First-principles data

At the HSE06 level, CsMn4AsS3 (Cmcm, orthorhombic) shows an energy of the lowest non-ferromagnetic order relative to the ferromagnetic state of -314.4 meV per magnetic atom.
At the r²SCAN+U+rVV10 level, AuCr2SbO4 (R3, rhombohedral) shows an energy of the lowest non-ferromagnetic order relative to the ferromagnetic state of -53 meV per magnetic atom.